tetragonal Pd9PtAu2 [No. 123]
functional: r²SCAN
Curie temperature: 219 K
mean field temperature: 323 K
Curie Weiss temperature: 283 K
magnon bandwidth: 681 meV

Fr2V3O8 [P4bm]
functional: r2SCAN+U
Curie temperature: 0.79 K
mean field temperature: 1.4 K
Curie Weiss temperature: 1.4 K
magnon bandwidth: 1.5 meV
spin wave stiffness: 2.4 meV Å²
exchange stiffness: 0.00 pJ/m

trigonal PdIrTeO6 [No. 163]
functional: r²SCAN
Curie temperature: 146 K
mean field temperature: 215 K
Curie Weiss temperature: -112 K
magnon bandwidth: 285 meV

tetragonal Y5Zr4Co4 [No. 87]
functional: r²SCAN
Curie temperature: 342 K
mean field temperature: 571 K
Curie Weiss temperature: 571 K
magnon bandwidth: 672 meV

CoW3(PO4)6 [R3]
functional: r2SCAN+U
Curie temperature: 5.4 K
mean field temperature: 9.0 K
Curie Weiss temperature: -6.4 K
magnon bandwidth: 5.2 meV
spin wave stiffness: 39 meV Å²
exchange stiffness: 0.03 pJ/m

trigonal Na3CrCl6 [No. 163]
functional: r2SCAN+U
Curie temperature: 1.4 K
mean field temperature: 2.0 K
Curie Weiss temperature: 2.0 K
magnon bandwidth: 0.75 meV
spin wave stiffness: 2.1 meV Å²
exchange stiffness: 0.01 pJ/m

La10Sn3Sb3 [P-62m]
functional: r²SCAN
Curie temperature: 394 K
mean field temperature: 725 K
Curie Weiss temperature: 700 K
magnon bandwidth: 847 meV

Ba2NiF6 [Cmce]
functional: r2SCAN+U
Curie temperature: 1.7 K
mean field temperature: 4.1 K
Curie Weiss temperature: 4.1 K
magnon bandwidth: 2.2 meV

Hf3Fe2In [P4/mmm]
functional: r²SCAN
Curie temperature: 494 K
mean field temperature: 692 K
Curie Weiss temperature: 692 K

rhombohedral ZnCr2GeO6 [No. 146]
functional: r2SCAN+U
Curie temperature: 35 K
mean field temperature: 54 K
Curie Weiss temperature: 54 K
magnon bandwidth: 22 meV
spin wave stiffness: 16 meV Å²
exchange stiffness: 0.40 pJ/m

trigonal manganese silicon telluride [No. 163]
functional: r²SCAN
Curie temperature: 102 K
mean field temperature: 202 K
Curie Weiss temperature: -265 K
magnon bandwidth: 34 meV
spin wave stiffness: 82 meV Å²
exchange stiffness: 0.55 pJ/m

VCr3Al2 [P4mm]
functional: r²SCAN
Curie temperature: 1890 K
mean field temperature: 3060 K
Curie Weiss temperature: -2460 K
magnon bandwidth: 744 meV